Calculations on LuAlO3 [P-3m1] with GGA-PBEsol yield a volume of the conventional unit cell (10 atoms) of 105.4 Å³ and a volume per atom of 10.54 Å³.

With GFN1-xTB (tight binding), we obtain for anatase titanium dioxide [I4_1/amd] a unit cell volume (Z = 4) of 122.1 Å³ and a volume per atom of 10.18 Å³.

With AM05, we obtain for AlSc2 [P6_3/mmc] a volume of the conventional unit cell of 124.4 Å³ and a number of formula units Z of 2.

With r2SCAN meta-GGA, we obtain for YPt2Si [Pnma] a unit-cell volume (16 atoms) of 279.0 Å³ and a volume per atom of 17.44 Å³.

With GGA-PBEsol, we obtain for Ga2AlN2As [P3m1] a conventional cell volume of 84.83 Å³ and a number of formula units Z of 1.

With r2SCAN meta-GGA, we obtain for SnCuAgY [F-43m] a cell volume V of 314.9 Å³, a number of atoms in the cell of 16 and a volume per atom of 19.68 Å³.

Calculations on SrZn2Ga [R-3m] with HSE06 hybrid DFT yield a cell volume (hexagonal axes, 12 atoms) of 283.7 Å³.

Calculations on PtTe2 (platinum ditelluride) [P-3m1] with r2SCAN+rVV10 yield a cell volume of 75.20 Å³ and a number of atoms in the cell of 3.

Calculations on 19H-SiC [P3m1] with r2SCAN meta-GGA yield a cell volume of 392.5 Å³ and a number of formula units Z of 19.

Calculations on AlTa6Si [Pm-3] with SevenNet-l3i5 (machine-learned potential) yield a unit cell volume of 137.3 Å³ and a number of formula units Z of 1.

Calculations on CaMgSb [I4/mmm] with optB88-vdW yield a cell volume of 321.9 Å³ and a number of atoms in the cell of 12.

With r2SCAN meta-GGA, we obtain for BaSiF6 (barium hexafluorosilicate) [R-3] a unit cell volume (hexagonal axes, 24 atoms) of 311.5 Å³.

With r2SCAN meta-GGA, we obtain for AlSr3Ge2 [C2/m] a unit cell volume of 761.3 Å³, a number of formula units Z of 4 and a volume per atom of 31.72 Å³.

With MACE-MPA-0 (machine-learned potential), we obtain for NaBiS2 [R-3m] a cell volume V (hexagonal axes) of 293.9 Å³ and a number of formula units Z of 3.

Calculations on La2ICl5 [Pm] with r2SCAN+rVV10 yield a volume of the unit cell of 225.0 Å³ and a number of formula units Z of 1.

Calculations on Mg4IrNiIn2 [P-6m2] with MACE-MPA-0 (machine-learned potential) yield a cell volume of 155.5 Å³ and a number of atoms in the cell of 8.

With PET-OMat-S (machine-learned potential), we obtain for AlIn4PAs4 [R3m] a cell volume (hexagonal axes) of 831.2 Å³ and a number of formula units Z of 3.

With r2SCAN meta-GGA, we obtain for InRh5Zr2 [Pbam] a volume of the conventional unit cell of 255.5 Å³, a number of atoms in the cell of 16 and a volume per atom of 15.97 Å³.

With GFN1-xTB (tight binding), we obtain for CuPt-ordered AlInP2 [R3m] a unit cell volume (hexagonal axes) of 285.5 Å³ and a number of formula units Z of 3.

With B3LYP, we obtain for Au2LaGe2 [I4/mmm] a volume of the unit cell of 222.5 Å³, a number of formula units Z of 2 and a volume per atom of 22.25 Å³.

With r2SCAN meta-GGA, we obtain for HfCoTlS3 [P2_1/m] a conventional cell volume of 267.5 Å³ and a number of atoms in the cell of 12.

Calculations on SnPb4STe2Se2 [C2/m] with SevenNet-0 (machine-learned potential) yield a cell volume of 624.3 Å³, a number of formula units Z of 2 and a volume per atom of 31.22 Å³.

With r2SCAN meta-GGA, we obtain for Ag2SrS2 [P-3m1] a unit cell volume of 111.5 Å³ and a number of atoms in the cell of 5.

Calculations on In2PdMg6 [P-62m] with r2SCAN meta-GGA yield a unit cell volume of 190.3 Å³, a number of formula units Z of 1 and a volume per atom of 21.14 Å³.